{"formula": "Ag2InGe", "sg": "Cmcm", "xc": "r2SCAN", "magnetic moment [Bohr magnetons per atom]": 0.00}
{"formula": "V3Rh3Pt2", "sg": "Pmmm, no. 47", "xc": "r2SCAN", "elastic modulus c44 [GPa]": 202, "elastic modulus c55 [GPa]": 156, "elastic modulus c66 [GPa]": 165}
{"formula": "Nb2Te3S", "sg": "P3m1, no. 156", "xc": "r2SCAN+rVV10", "DOS at the Fermi level [per eV per atom]": 0.48}
{"formula": "CsRbGeBr4", "sg": "I4mm, no. 107", "xc": "r2SCAN+rVV10", "Bader partial charge averaged over Cs sites [e]": 0.85, "Bader partial charge averaged over Rb sites [e]": 0.87, "Bader partial charge averaged over Ge sites [e]": 0.99, "Bader partial charge averaged over Br sites [e]": -0.68}
{"formula": "Tl3AgS2", "sg": "C2/m, no. 12", "xc": "r2SCAN+rVV10", "hull distance [meV per atom]": 38, "cohesive energy (E_coh) [eV per atom]": 3.04, "crystal density [g/cm^3]": 7.96, "formation energy per atom including spin-orbit coupling [eV per atom]": -0.256}
{"formula": "TlUWO6", "sg": "Imma", "xc": "r2SCAN+U", "absolute local spin moment on U including SOC [μB]": 0.84}
{"formula": "Y3PtAl3Ge2", "sg": "P-62m, no. 189", "xc": "r2SCAN", "enthalpy of formation [eV per atom]": -0.98}
{"formula": "2H-MoS2", "case": "F–Ta defect pair (FS–TaMo)", "xc": "r2SCAN", "complex binding energy for (F_S–Ta_Mo)^× from F_S^• + Ta_Mo′ (isolated defects minus complex) [eV]": 0.77, "complex binding energy for (F_S–Ta_Mo)′ from F_S^× + Ta_Mo′ (isolated defects minus complex) [eV]": 0.32}